Simulation summary

PBE0-1/3 run on Cd4Hg2STe5 [P3m1, no. 156] finished: cell volume (Z = 1) = 399.2 Å³
PET-OMat-S (machine-learned potential) run on LiScMn2O4 [Pmmm] finished: unit-cell volume = 88.85 Å³, number of formula units Z = 1
DFT-r2SCAN run on TlBiMo2O8 [Ima2, no. 46] finished: volume of the conventional unit cell = 810.2 Å³, number of formula units Z = 4
DFT-r2SCAN run on TiNb2Al [Ama2, no. 40] finished: conventional cell volume (16 atoms) = 274.7 Å³
DFT-r2SCAN run on Ni2ZnIn2 [P-3m1, no. 164] finished: volume of the unit cell = 80.45 Å³, number of atoms in the cell = 5
DFT-r2SCAN run on ErMnAl [Imma, no. 74] finished: unit cell volume (12 atoms) = 233.4 Å³, volume per atom = 19.45 Å³
DFT-r2SCAN run on In2GaAlTe4 [C2, no. 5] finished: volume of the unit cell (16 atoms) = 540.2 Å³
DFT-r2SCAN run on AlSnF5 [P21, no. 4] finished: unit cell volume = 187.3 Å³, number of formula units Z = 2, volume per atom = 13.38 Å³
DFT-PBEsol run on SrAs [P-62m, no. 189] finished: unit-cell volume = 360.0 Å³, number of atoms in the cell = 12, volume per atom = 30.00 Å³
BEEF-vdW run on Ga5N2Sb3 [R3m, no. 160] finished: unit-cell volume (hexagonal axes) = 685.3 Å³, number of formula units Z = 3
SevenNet-0 (machine-learned potential) run on BeZnO2 [P3m1, no. 156] finished: unit-cell volume = 38.42 Å³, number of atoms in the cell = 4
DFT-r2SCAN run on fergusonite YNbO4 [C2/c] finished: unit-cell volume (24 atoms) = 295.4 Å³
rVV10 run on SnI2 (tin(II) iodide) [P3m1, no. 156] finished: cell volume V (Z = 3) = 372.0 Å³, volume per atom = 41.33 Å³
DFT-PBE run on L10 NiMn finished: cell volume V = 24.88 Å³, number of atoms in the cell = 2, volume per atom = 12.44 Å³
DFT-r2SCAN run on RaMoF6 [R-3m] finished: cell volume V (hexagonal axes, 24 atoms) = 377.4 Å³, volume per atom = 15.72 Å³
DFT-PBEsol run on Li3PO4 (lithium phosphate) [Pnma, no. 62] finished: conventional cell volume = 314.4 Å³, number of formula units Z = 4, volume per atom = 9.826 Å³